Calculated properties

According to HSE06, gadolinium aluminate perovskite (space group Pnma) has a magnetic moment of 0.00 μB per formula unit.

At the r2SCAN+rVV10 level, LiInF<sub>2</sub> (space group I4/mcm) shows a net magnetic moment of 0.00 μB per formula unit.

At the r2SCAN+U level, sodium hexafluorocobaltate(III) (space group P2<sub>1</sub>/c) (remark: the magnetic order is undecided) shows a net magnetic moment of 0.00 μB per formula unit.

According to r2SCAN+U, Li<sub>5</sub>NiF<sub>8</sub> (space group Cmmm) has a total magnetization of 1.00 μB per formula unit.

At the r2SCAN level, RhAl<sub>2</sub>Si (space group P6<sub>3</sub>/mmc) shows a total magnetic moment per formula unit of 0.00 μB.

At the LDA (VWN) level, PuGe3 (space group Pm-3m) (remark: not the ground state) shows a total spin moment of 0.00 μB per formula unit.

According to r2SCAN, Zn3In2O6 (space group P1) has a total magnetic moment of 0.00 μB per formula unit.

At the HSE06 level, CaTi(BO<sub>3</sub>)<sub>2</sub> (space group R-3) shows a magnetic moment of 0.00 μB/formula unit.

According to PBE, Y2CoAlO6 (space group P21/m) has a net magnetic moment of 0.00 μB per formula unit.

At the r2SCAN level, Pd<sub>3</sub>In<sub>2</sub> (space group Pnma) shows a total magnetic moment per formula unit of 0.00 μB.

According to PBEsol, IrNi5 (space group P-62m) has a total magnetization of 3.85 μB per formula unit.

According to AM05, MnCoNi10 (space group C2/m) (remark: another spin order may be lower) has a total magnetic moment per formula unit of 11.08 μB.